DFT results

At the r2SCAN+rVV10 level, LaTeBr in Pnma shows an electron effective mass of 0.56 m_e.
According to DFT-r2SCAN, orthorhombic-I ZrO2 in Pbca has an electron effective mass of 2.00 m_e.
At the TM level, Ca₃BaSe₄ in Cmmm (remark: doubtful) shows an electron effective mass of 0.41 m_e.
According to r2SCAN+rVV10, C₁₄H₁₈BrClN₂ in P1̄ has an electron effective mass of 16.00 m_e.
According to r2SCAN+rVV10, without spin-orbit coupling, over all directions, CaGeSe₂ in Pm has an electron effective mass of 0.31 m_e.
According to r2SCAN+rVV10, BaCu2SnSe4 in Ama2 has an electron effective mass of 0.20 m_e.
At the r2SCAN+rVV10 level, AlInF₄ in C2/m shows an electron effective mass of 0.68 m_e.
At the r2SCAN+rVV10 level, Bi₃Ca₅H in P6₃/mcm shows an electron effective mass of 1.40 m_e.
According to r2SCAN+rVV10, Ni₂CsSe₃ in P3̄m1 has an electron effective mass of 0.64 m_e.
At the HSE12s level, Cl in Pbca (at 8 GPa) shows an electron effective mass of 0.94 m_e.
According to r2SCAN+rVV10, KCuBr2F in P21/m has an electron effective mass of 5.70 m_e.
At the r2SCAN+U+rVV10 level, InMnLiBr₄ in P2₁/m shows an electron effective mass of 1.50 m_e.